Computed values

1. HfSiO4 (Cmmm, #65): LDA unit-cell volume 119.1 Å³, number of atoms in the cell 12
2. TiMo2W3PtAl (P1, #1): r²SCAN-L unit-cell volume 125.3 Å³, number of atoms in the cell 8
3. zinc-blende GaN (F-43m, #216): BLYP unit-cell volume (8 atoms) 97.12 Å³
4. ScTi2CrO6 (R3, #146): PBEsol (remark: doubtful) unit-cell volume (hexagonal axes) 310.5 Å³, number of formula units Z 3
5. V2CrW3Pt6 (C2/m, #12): HSE06 (remark: not the ground state; doubtful) unit-cell volume (24 atoms) 353.2 Å³, volume per atom 14.72 Å³
6. Fe2RhAu (Pmmm, #47): r2SCAN unit-cell volume 56.80 Å³, number of formula units Z 1, volume per atom 14.20 Å³
7. InAlO3 (R-3, #148): PBEsol unit-cell volume (hexagonal axes, 30 atoms) 316.3 Å³, volume per atom 10.54 Å³
8. La3Y3PSb5 (P1, #1): PBEsol unit-cell volume (Z = 1) 358.1 Å³, volume per atom 29.84 Å³
9. SrLaPSe (R3m, #160): MS2 unit-cell volume (hexagonal axes, 12 atoms) 351.6 Å³
10. MgHf2Ir3 (P4/mmm): PBEsol unit-cell volume (6 atoms) 98.49 Å³
11. ZnSc2O (R-3m): HSE12 unit-cell volume (hexagonal axes) 184.0 Å³, number of formula units Z 3
12. LaMn (Pm-3m): r2SCAN unit-cell volume (2 atoms) 54.98 Å³, volume per atom 27.49 Å³